Compound & Symmetry & Theory & Result \\
\hline
trigonal ZnCo2Ge2 & P-3m1 & DFT (r2SCAN) & cell volume 66.00 Å³; number of formula units Z 1; volume per atom 13.20 Å³ \\
Cu5S2SeTe2 & R3m & hybrid DFT (HSE06) & cell volume (hexagonal axes) 619.8 Å³; number of formula units Z 3 \\
monoclinic Ga5Ru2Ca & C2/m & r²SCAN+D3(BJ)-ATM & unit cell volume 274.3 Å³; number of atoms in the cell 16 \\
VCr2 & Fd-3m & DFT-LDA & unit-cell volume (Z = 8) 285.5 Å³; volume per atom 11.89 Å³ \\
cubic Be2CuRh & Fm-3m & DFT (PBEsol) & volume of the conventional unit cell 158.6 Å³; number of atoms in the cell 16; volume per atom 9.910 Å³ \\
tetragonal Al4CuLiNaSi2 & I4mm & DFT (r2SCAN) & unit cell volume 324.2 Å³; number of formula units Z 2 \\
cubic AgMg & Pm-3m & PET-OMAD-S (machine-learned potential) & volume of the unit cell (Z = 1) 35.30 Å³; volume per atom 17.65 Å³ \\
In3GaTe4 & I-42m & DFT (PBEsol) & conventional cell volume 472.1 Å³; number of formula units Z 2; volume per atom 29.50 Å³ \\
TiBiRu2O6 & R3 & MACE-MPA-0 (machine-learned potential) & cell volume V (hexagonal axes, Z = 3) 355.3 Å³; volume per atom 11.84 Å³ \\
SrCaSSe & R3m & B1WC & unit cell volume (hexagonal axes) 311.8 Å³; number of formula units Z 3 \\
rhombohedral RhAlO3 & R3m & hybrid DFT (HSE06) & volume of the conventional unit cell (hexagonal axes, Z = 3) 145.8 Å³ \\
tetragonal Al5SbTe2 & I-42m & r²SCAN+rVV10 & unit-cell volume (16 atoms) 470.6 Å³ \\
Sc6C2Bi3 & I4/mmm & DFT (PBEsol) & unit-cell volume 465.3 Å³; number of formula units Z 2; volume per atom 21.15 Å³ \\
rhombohedral Ga2In2SbAs3 & R3m & DFT (r2SCAN) & unit-cell volume (hexagonal axes) 651.7 Å³; number of formula units Z 3; volume per atom 27.15 Å³ \\
orthorhombic Au3Y4Si & Pmm2 & DFT (r2SCAN) & unit cell volume (8 atoms) 189.3 Å³; volume per atom 23.66 Å³ \\
B2 CoFe & Pm-3m & DFT (PBEsol) & cell volume 21.93 Å³; number of formula units Z 1; volume per atom 10.96 Å³ \\
KAg2SbO4 & P4122 & DFT (r2SCAN) & cell volume 474.6 Å³; number of atoms in the cell 32 \\
tetragonal RuRb2Br2Cl4 & I4/mmm & r²SCAN+rVV10 & unit cell volume (Z = 2) 501.3 Å³; volume per atom 27.85 Å³ \\
cubic Cd2RuLi & Fm-3m & DFT (PBE) & unit cell volume (16 atoms) 274.2 Å³ \\
trigonal Al2MgLa3 & P-3m1 & DFT (r2SCAN) & volume of the conventional unit cell 345.7 Å³; number of formula units Z 2 \\
Pb2SnZn2S5 & R3m & DFT-LDA & cell volume (hexagonal axes) 624.4 Å³; number of formula units Z 3 \\
Ni2AuSn & P4/mmm & MACE-MPA-0 (machine-learned potential) & unit cell volume 59.38 Å³; number of formula units Z 1; volume per atom 14.85 Å³ \\
CaMg3Nb5 & P4/nmm & DFT (r2SCAN) & unit cell volume 1545 Å³; number of atoms in the cell 72 \\
WNi2 & Immm & DFT (r2SCAN) & volume of the unit cell 72.66 Å³; number of atoms in the cell 6 \\